Calculated properties

Fe$_{10}$Ni$_{7}$O$_{24}$ in C2/m / DFT-r2SCAN / volume of the unit cell (Z = 2) 837.2 Å³ / volume per atom 10.21 Å³
cubic antiperovskite PbCa$_{3}$O / DFT-r2SCAN / volume of the unit cell 113.1 Å³ / number of atoms in the cell 5 / volume per atom 22.63 Å³
inverse spinel TiMg$_{2}$O$_{4}$ in Imma / DFT-PBEsol / volume of the unit cell 299.4 Å³ / number of atoms in the cell 28
Sr2Fe3O5 in Cmmm / DFT-r2SCAN / volume of the unit cell 274.8 Å³ / number of formula units Z 2